Simulation summary

We ran r2SCAN+rVV10 on Ca2SeS (I-42d) and found that its net magnetic moment is 0.00 μB/formula unit. When Hf4TaC5 (R-3m) is calculated with PBEsol, the total spin moment is 0.00 μB/formula unit. When LiMnSiO₄ (Cmcm, #63) is calculated with r2SCAN, the net magnetic moment is 0.00 μB/formula unit. We ran WC on Mn₂PtZn (P4/mmm, #123) and found that its net moment is 0.00 μB/formula unit.